Simulation summary

## Li4Am(BO3)2 [P42/mnm]
r²SCAN results
saturation magnetic polarisation Js: 0.59 T

## In3Ni12Mn [P4/mmm]
r²SCAN results
saturation magnetic polarisation Js: 0.50 T
spin polarization at the Fermi level: -41 %